Calculated properties

compound, space group, functional, remark, result
CrRhPd6, P4/mmm, r²SCAN, "metallic, and in good metals electrons carry most of the heat", B/G 2.68; longitudinal speed of sound 4.93 km s⁻¹; sound velocity vT (shear mode) 2.46 km s⁻¹; average sound velocity 2.76 km s⁻¹; Debye temperature 335 K; minimum lattice thermal conductivity κ_min 0.91 W/(m K)
Y5Ge3, #193, r²SCAN, -, Im ε_inter at ħω = 0.5 eV 18; Im ε_inter at ħω = 0.75 eV 19; Im ε_inter at ħω = 1 eV 13; Im ε_inter at ħω = 1.25 eV 14; Im ε_inter at ħω = 1.5 eV 20; Im ε_inter at ħω = 2 eV 17
CsLaPo2, R-3m, r2SCAN+rVV10, -, distance between the nearest lanthanum and polonium atoms 3.32 Å; distance between the nearest cesium and polonium atoms 3.87 Å
BaSrH2Se, #63, r²SCAN, -, distance between the nearest strontium and hydrogen atoms 2.44 Å; distance between the nearest barium and hydrogen atoms 2.75 Å; distance between the nearest strontium and selenium atoms 3.07 Å
CoNi2AuAl4, #166, r²SCAN, -, asymmetry parameter of the electric field gradient at Co 0.00; electric field gradient Vzz at Ni 1.00 ×10²¹ V/m²; asymmetry parameter of the electric field gradient at Ni 0.00
Mg3In2Se6, R3, r2SCAN+rVV10, -, "a-axis lattice thermal conductivity at 300 K (r2SCAN, phonon BTE) 3.21 W/(m K); phonon thermal conductivity along b at 300 K from r²SCAN Boltzmann transport calculations 3.21 W/(m K); lattice thermal conductivity κL in the c direction at 300 K from the phonon BTE with the r2SCAN functional 3.88 W/(m K); phonon mean free path at which the normalized cumulative κL reaches 0.5 (BTE with r2SCAN, T = 300 K) 80.7 nm; isotopically pure average lattice thermal conductivity at 300 K (r2SCAN, BTE) 3.48 W/(m K); four-phonon scattering fraction for heat-carrying modes at 300 K from the Boltzmann transport equation with r2SCAN 9.0 %"
Pb3O2Br2, #62, r2SCAN+rVV10, -, b-axis hole effective mass 1.9 mₑ; mh* along a 5.2 mₑ; mh* along c 6.8 mₑ
La2CoPdN, #123, r²SCAN, -, L* 75; a* (CIELAB colour) 0.00; CIE 1976 b* coordinate 2; chroma in the CIE L*a*b* colour space 2